Crystal  Space group  Case  Method  Frequency below which heat is carried (50%) [cm-1]  Frequency below which heat is carried (90%) [cm-1]
rhombohedral B₆Ba₇NbO₁₈  No. 148  temperature: 300 K  r2SCAN meta-GGA  37  156
La3(BO3)S3  P-1  at 600 K  r2SCAN meta-GGA  45  118
tetragonal BeLiP  No. 129  temperature: 300 K  r2SCAN meta-GGA  146  260
orthorhombic AsCrSe₃  No. 62  temperature: 600 K  r²SCAN+rVV10  57  120
monoclinic Ca₂MoO₆Ta  No. 14  temperature: 600 K  r²SCAN+U  69  267
monoclinic B₂Se₇Tl₂  No. 15  temperature: 300 K  r²SCAN+rVV10  19  102
calcium-ferrite-type CaGa2O4  Pnma  at 300 K  r2SCAN meta-GGA  97  244
beta-lead dioxide  No. 136  temperature: 600 K  r2SCAN meta-GGA  69  196
monoclinic CrNbS₅  No. 11  temperature: 300 K  r²SCAN+rVV10  68  147
Ba2CaAl2P4  C2/m  at 300 K  r²SCAN+rVV10  53  197
tetragonal Li₄N₂Sr  No. 141  temperature: 600 K  r2SCAN meta-GGA  147  430
BeCdGe2As4  I-4  at 600 K  r2SCAN meta-GGA  39  101
TlScS2  P63/mmc  at 300 K  r2SCAN meta-GGA  121  272
rhombohedral CoF₆Mg₂  No. 146  temperature: 600 K  r²SCAN+U  64  202
B2 rhodium aluminide  No. 221  temperature: 300 K  r2SCAN meta-GGA  109  192
Cu(IO3)2·2H2O  P21/c  at 300 K  r²SCAN+rVV10  45  121